## HfMoP (#189), (10-10) facet
r2SCAN+rVV10 results
work function φ: 3.99 eV

## HfIr3(110) deposited on α-W(110)
r2SCAN+rVV10 results
work of separation: 5.87 J m-2
shortest nearest-neighbor distance across the interface: 2.52 angstrom
contact potential difference (CPD): -0.23 eV

## KNdS2 (R-3m)
r2SCAN+rVV10 results
remark: 4f levels left out
energy above hull (E_hull): 0.0 meV/atom
density: 3.74 g/cc

## Ag3IBr2 (#44)
r2SCAN+rVV10 shifted to the HSE06 gap results
n(0): 2.05
high-frequency dielectric constant: 4.19
RI at 589 nm: 2.17
static electronic birefringence: 0.022
double refraction for 589 nm light: 0.024
photon energy at which the direct absorption coefficient reaches 1 μm⁻¹: 2.40 eV
observed: Ag3IBr2 (phase not stated): refractive index 2.299 (at 589 nm)

## TlZnGaO4 (#160)
r²SCAN results
n(Tl 6s) per atom summed over filled states: 0.8
occupied Tl 6s band centre relative to the VBM: -5.29 eV
n(Tl 6p) per atom summed over filled states: 0.7
occupied Tl 6p band centre relative to the VBM: -3.06 eV
n(Zn 3d) per atom summed over filled states: 9.9
occupied Zn 3d band centre relative to the VBM: -4.04 eV

## Rh3Pd (P4/mmm), (110) surface, 7.6 Å film
PBEsol results
computed VBM–CBM gap: 0.00 eV

## K3Fe2Cl9 (#164)
r2SCAN+U+rVV10 shifted to the HSE06 gap results
photon energy at which the direct absorption coefficient reaches 1 μm⁻¹: 2.99 eV
computed E_onset − E_g: 0.01 eV
photon energy at which the direct absorption coefficient reaches 10 μm⁻¹: 3.32 eV
optical absorption coefficient for vertical transitions at a wavelength of 589 nm: 0.00 per μm
photovoltaic efficiency limit of a 0.5 μm film from direct optical transitions: 4.7 %

## InAsTe3 (#11)
HSE06 + SOC results
undoped σ/τ along the least conducting axis at 300 K: 0.19 ×10¹⁸ per Ω m s
undoped σ/τ along the least conducting axis at 600 K: 1.1 ×10¹⁸ per Ω m s
undoped σ/τ along the least conducting axis at 900 K: 2.8 ×10¹⁸ per Ω m s

## Cs4La6OsBr13 (#2)
r2SCAN+rVV10 results
n(Os 5d) per atom summed over filled states: 6.7
occupied Os 5d band centre relative to the VBM: -2.56 eV
n(Br 4p) per atom summed over filled states: 5.5
occupied Br 4p band centre relative to the VBM: -5.34 eV

## Ti2NbN (#166)
r²SCAN results
avg. Bader vol. (Ti): 10.5 Å3
avg. Bader vol. (Nb): 23.4 Å3
avg. Bader vol. (N): 11.0 Å3

## KLa12Sn2VO24 (#146)
r²SCAN results
shear modulus G: 32 GPa
E: 87 GPa

## barium disulfide (BaS2) (#140)
PBEsol on HSE06 bands + SOC results
μ_h,ab (300 K): 34.35 cm²/Vs
hole mobility along the c axis at 300 K: 9.496 cm²/Vs
average hole mobility in the strained plane at 300 K: 34.35 cm²/Vs
hole mobility perpendicular to the strained plane at 300 K: 9.496 cm²/Vs

## AgGeO(AsO4) (C2/c)
r²SCAN results
shear modulus G: 44.9 GPa
E: 121 GPa
Poisson coefficient: 0.35
density: 6.04 g/cc
modulus of hydrostatic compression: 128 GPa
A^U: 3.5

## Bi2OS2 (#63)
the RPA on parting layers (on PBEsol's orbitals, with r2SCAN+D4's spacing and relaxation) results
exfoliation energy per unit area at the RPA level: 32.9 meV/Å^2

## MnPd3O8 (#166)
r2SCAN and HSE06 results
high-frequency dielectric constant: 6.99
ionic dielectric constant: 4.90
refr. index: 2.64
birefringence magnitude: 0.208
R (below E_g): 0.203
electronic polarizability: 23.8 Å³ per formula unit

## Li3CrCl6 (#148)
r2SCAN+U results
valence band effective density of states N_v at 300 K: 9.3e+20 cm^-3
ΔE to next VB (same spin): 0.00 eV
energy offset to the valence-band maximum of the other spin channel: 0.14 eV

## zinc-blende ZnS (#216), Al on the Zn site adjacent to Na on the Zn site
HSE06 results
remark: shallow levels aren't counted
only stable charge state: 0 e

## orthorhombic calcium zirconate, Zr antisite on the Ca site
HSE06 results
remark: further charges may be stable
ZPL energy for hole capture by the +1 charge state: 5.24 eV
relaxation energy E_rel (hole capture, initial charge +1): 1.41 eV
average phonon energy for hole capture in charge state +1: 56 meV
classical hole capture barrier (q = +1): 2.60 eV
luminescence band maximum for radiative capture of a hole by the defect with charge +1: 3.83 eV
photoluminescence linewidth at 300 K for recombination of a valence-band hole with the defect in charge state +1: 0.74 eV

## TaMoPd10 (C2/m)
r²SCAN results
wavenumber of the lowest-lying optical phonon at the Brillouin zone centre (negative if imaginary): 72.57 cm^-1

## MgHf2Pt2 (#127)
r²SCAN results
avg. Bader vol. (Mg): 7.5 Å3
avg. Bader vol. (Hf): 14.6 Å3
avg. Bader vol. (Pt): 29.2 Å3

## NbV5C3 (#12)
r²SCAN results
volume per atom: 11.6 Å³/atom

## MnScInBr6 (P312)
r2SCAN + SOC results
magnetocrystalline anisotropy energy per unit volume: -0.0055 MJ/m³
MAE: -0.0098 meV per magnetic atom

## La2NiSi3 (#25), constrained to the Sr2NiSi3 lattice
r²SCAN results
D(E) averaged from about 0.2 eV below to about 0.2 eV above E_F: 0.578 states/eV per atom
intraband plasma frequency ω_p (isotropic average): 3.039 eV
direction-averaged resistivity scaling figure of merit (ρ_0λ): 21.72 10⁻¹⁶ Ω m²

## BaNpCl6 (#148)
r2SCAN+rVV10 results
valence-band hole effective mass within the ab plane: 29 m_0
hole effective mass along the c axis: 12 m_0

## Mg3CdTe4 (P-43m)
r²SCAN results
1D RMS atomic displacement (Mg, 0 K): 6.3 pm
1D RMS atomic displacement (Mg, 300 K): 13.8 pm
1D RMS atomic displacement (Cd, 0 K): 4.8 pm
1D RMS atomic displacement (Cd, 300 K): 14.6 pm
1D RMS atomic displacement (Te, 0 K): 4.4 pm
1D RMS atomic displacement (Te, 300 K): 12.6 pm

## RbGa3Cl8 (#12)
r2SCAN + SOC results
spin-splitting energy ΔE (VB): 0.00 meV
valence-band spin-splitting constant: 0.00 eV Å
conduction-electron spin splitting: 0.00 meV
CB spin-splitting coefficient α: 0.00 eV Å

## Li4US4 (#12)
r²SCAN results
CBM effective mass: 13.00 m_0

## Cs(NH3)OH (P21/c)
r2SCAN+rVV10 results
second-order elastic constant C46: -0.8 GPa

## La5P4S (I4/mmm)
r2SCAN+rVV10 results
intraband plasma frequency: 2.82 eV
root mean square (RMS) electron velocity on the Fermi surface: 6.34 ×10⁵ m/s
ρ_0λ product: 39.7 ×10⁻¹⁶ Ω m²
smallest principal plasma frequency: 2.16 eV
ħω_p (max): 3.09 eV
ρ_0λ along the best axis: 33.2 ×10⁻¹⁶ Ω m²

## LaSn2Ge2 (#164), constrained to the LaGa2Ge2 lattice
PBEsol results
computed VBM–CBM gap: 0.00 eV

## I222 Ag2BaSnS4(010) on Amm2 La4O4Se3(100)
r2SCAN+rVV10 with HSE06 band edges results
valence band offset ΔE_v (positive if lower in La4O4Se3): 0.64 eV
conduction band offset ΔE_c (positive if lower in La4O4Se3): -0.27 eV

## gadolinium niobate (GdNbO4) (#13)
r²SCAN results
magnetic moment per atom: 0.00 μ_B/atom